DFT results

DFT (r2SCAN) predicts that Ru3 Ta1 (space group P$\bar{6}$m2) has an orientation-averaged linear expansion coefficient α(300 K) of 6.3 ppm/K, a mean CLTE, 300 K to 1000 K of 6.7 ppm/K, a direction-averaged linear thermal expansivity at 300 K from a full quasi-harmonic calculation of 6.7 ppm/K, an electronic contribution to the thermal expansion coefficient of 0.1 ppm/K, an average Gruneisen parameter at 300 K of 1.94 and a thermal pressure coefficient at 300 K of 5.3 MPa/K.

r2SCAN+rVV10 gives Ba2 S3 (space group I4$_1$md) an orientation-averaged linear expansion coefficient α(300 K) of 20.0 ppm/K, an average Gruneisen parameter at 300 K of 1.68, a thermal pressure coefficient at 300 K of 2.3 MPa/K, a zero-point volume expansion of 0.56 % of volume, an average atomic volume at 300 K of 29.04 A^3/atom and a density at 300 K of 4.24 g/cc. Measurements on Ba2 S3 (I41md) find a density of 4.13 g/cm³ (single crystal, X-ray density, X-ray diffraction).

r2SCAN+U predicts that Sr2MnSi2O7 (space group P-421m) has an orientation-averaged linear expansion coefficient α(300 K) of 9.6 ppm/K, a mean CLTE, 300 K to 1000 K of 10.9 ppm/K, a direction-averaged linear thermal expansivity at 300 K from a full quasi-harmonic calculation of 10.1 ppm/K, an average Gruneisen parameter at 300 K of 1.23, a thermal pressure coefficient at 300 K of 2.6 MPa/K and a zero-point volume expansion of 0.71 % of volume.

r2SCAN+rVV10 predicts that 1T-PtTe$_2$ has an orientation-averaged linear expansion coefficient α(300 K) of 11.7 ppm/K, a direction-averaged linear thermal expansivity at 300 K from a full quasi-harmonic calculation of 13.9 ppm/K, an electronic contribution to the thermal expansion coefficient of -0.1 ppm/K, an average Gruneisen parameter at 300 K of 0.96, a thermal pressure coefficient at 300 K of 1.6 MPa/K and a zero-point volume expansion of 0.24 % of volume. Experimentally, it has a linear thermal expansion coefficient of 5.8 10⁻⁶/K (Cd(OH)2 type, powder, along a, 293 to 1143 K, high-temperature X-ray diffraction).

DFT (r2SCAN) predicts that 211 MAX phase Ta$_2$AlC has an orientation-averaged linear expansion coefficient α(300 K) of 6.0 ppm/K, a mean CLTE, 300 K to 1000 K of 7.0 ppm/K, a direction-averaged linear thermal expansivity at 300 K from a full quasi-harmonic calculation of 6.2 ppm/K, an electronic contribution to the thermal expansion coefficient of 0.1 ppm/K, an average Gruneisen parameter at 300 K of 1.55 and a thermal pressure coefficient at 300 K of 3.7 MPa/K. As measured, it has a linear thermal expansion coefficient of 7.2 10⁻⁶/K (dilatometry).

DFT (r2SCAN) gives α-AgGaO$_2$ (space group R$\bar{3}$m) an orientation-averaged linear expansion coefficient α(300 K) of 8.0 ppm/K, a mean CLTE, 300 K to 1000 K of 9.4 ppm/K, a direction-averaged linear thermal expansivity at 300 K from a full quasi-harmonic calculation of 8.3 ppm/K, an average Gruneisen parameter at 300 K of 1.33, a thermal pressure coefficient at 300 K of 3.7 MPa/K and a zero-point volume expansion of 0.73 % of volume.

DFT (r2SCAN) predicts that L12 TiPt$_3$ (space group Pm$\bar{3}$m) has an orientation-averaged linear expansion coefficient α(300 K) of 9.3 ppm/K, a mean CLTE, 300 K to 1000 K of 9.6 ppm/K, a direction-averaged linear thermal expansivity at 300 K from a full quasi-harmonic calculation of 10.0 ppm/K, an average Gruneisen parameter at 300 K of 2.69, a thermal pressure coefficient at 300 K of 7.1 MPa/K and a zero-point volume expansion of 0.29 % of volume.